Computed values

r2SCAN meta-GGA predicts that Ta4FeP in P4/mcc has a second-order elastic constant C11 of 384 GPa, a second-order elastic constant C12 of 143 GPa, a second-order elastic constant C13 of 157 GPa, a second-order elastic constant C33 of 380 GPa, a second-order elastic constant C44 of 118 GPa and a second-order elastic constant C66 of 126 GPa.